Simulation summary

Task: estimate the SevenNet-l3i5 (machine-learned potential) result for lithium cadmium chloride (Li₂CdCl₄) in Fd-3m.
Answer: unit cell volume 1262 Å³, number of formula units Z 8 and volume per atom 22.54 Å³

Q: What does r2SCAN meta-GGA give for V2C in Pbcn?
A: The volume of the unit cell (Z = 4) is 129.5 Å³.